Calculated properties

crystal & symmetry & system & theory & result \\
\hline
Ca2MgO3 & P-3m1 & - & r²SCAN & wavenumber of the highest-lying longitudinal polar phonon 613 1/cm \\
CeOsGe3 & I4mm & - & r²SCAN & plasma frequency 2.86 eV; root-mean-square Fermi velocity 3.30 ×10⁵ m/s; λ × ρ_0 22.9 ×10⁻¹⁶ Ω m²; ω_p,min 2.49 eV; largest principal plasma frequency 3.48 eV; figure of merit ρλ along the optimal transport axis 18.0 ×10⁻¹⁶ Ω m² \\
rhombohedral NaYS2(10-14) on cubic GaP(110) & - & - & r2SCAN+rVV10 with HSE06 band edges & barrier height for holes going from NaYS2 to GaP -1.24 eV; barrier height for electrons going from GaP to NaYS2 -0.270 eV \\
Pb2I3Br & P-3m1 & - & optB88-vdW & m_h* (harmonic average over directions) 0.998 m_0 \\
SrCaCe2As4 & P2/m & - & r2SCAN+rVV10 & average atomic basin volume of strontium from Bader analysis 19.2 Å^3; average atomic basin volume of calcium from Bader analysis 14.9 Å^3; average atomic basin volume of cerium from Bader analysis 20.6 Å^3; average atomic basin volume of arsenic from Bader analysis 35.9 Å^3 \\
perovskite potassium zinc fluoride & - & - & r²SCAN & energy separation ΔE to the next valence band 0.00 eV \\
Mg4CdTe5 & P3m1 & (11-21)-oriented surface & r2SCAN+rVV10 & γ_surf 0.47 J/m^2 \\
Sc4IrPd2Zn & R-3m & - & r²SCAN & modulus of the zinc nuclear quadrupole coupling e²Qq/h 1.50 MHz; position of the highest-frequency peak in the zinc NQR spectrum 0.450 MHz \\